Computed values

RbTaOCl4 (space group P4) was studied in DFT-PBEsol, where its minimum principal piezoelectric strain coefficient for a field along the polar axis equals -7.9 pC/N, its highest piezoelectric coupling k² for thickness-shear vibration equals 8.7 %, its maximum e31,f equals 0.52 C/m2 and its max. harvester FoM e31,f²/ε equals 3.1 GPa.